Computed values

CuPO3 in R-3
functional: r2SCAN
copper 3d occupation number per atom: 9.7
normalized first moment of the occupied Cu 3d projected density of states about the VBM: -1.05 eV
phosphorus 3p occupation number per atom: 0.9
normalized first moment of the occupied P 3p projected density of states about the VBM: -7.80 eV
oxygen 2p occupation number per atom: 4.8
normalized first moment of the occupied O 2p projected density of states about the VBM: -5.80 eV

YBaTe2 in R3m
functional: r2SCAN+rVV10
barium 5p occupation number per atom: 6.0
band center ε_5p − EF of occupied Ba states: -14.76 eV
yttrium 4d occupation number per atom: 2.1
tellurium 5s occupation number per atom: 1.7
band center ε_5s − EF of occupied Te states: -12.13 eV
tellurium 5p occupation number per atom: 4.9

CdCu2Ca5 in I4/mcm
functional: r2SCAN
copper 3d occupation number per atom: 9.9
band center ε_3d − EF of occupied Cu states: -2.99 eV
cadmium 4d occupation number per atom: 10
band center ε_4d − EF of occupied Cd states: -8.89 eV

CsTlTiCl6 in P312
functional: r2SCAN+rVV10
cesium 5p occupation number per atom: 6.0
normalized first moment of the occupied Cs 5p projected density of states about the VBM: -6.52 eV
thallium 6s occupation number per atom: 1.9
normalized first moment of the occupied Tl 6s projected density of states about the VBM: -2.75 eV
thallium 6p occupation number per atom: 0.7
titanium 3d occupation number per atom: 2.4

CH6Br3HgP in P1
functional: r2SCAN+rVV10
bromine 4p occupation number per atom: 5.6
normalized first moment of the occupied Br 4p projected density of states about the VBM: -1.08 eV

ScBi2Cs3S6 in C2/m
functional: r2SCAN+rVV10
sulfur 3p occupation number per atom: 4.9
normalized first moment of the occupied S 3p projected density of states about the VBM: -1.84 eV

Sn2Fe2Sr in Pmmn
functional: r2SCAN
iron 3d occupation number per atom: 6.7
band center ε_3d − EF of occupied Fe states: -2.90 eV
tin 5s occupation number per atom: 1.6
band center ε_5s − EF of occupied Sn states: -7.63 eV
tin 5p occupation number per atom: 3.5
band center ε_5p − EF of occupied Sn states: -2.50 eV

ScNa3Sb2Se6 in C2/m
functional: r2SCAN+rVV10
scandium 3d occupation number per atom: 1.6
antimony 5s occupation number per atom: 1.9
normalized first moment of the occupied Sb 5s projected density of states about the VBM: -8.22 eV
antimony 5p occupation number per atom: 2.4
selenium 4p occupation number per atom: 4.8
normalized first moment of the occupied Se 4p projected density of states about the VBM: -2.59 eV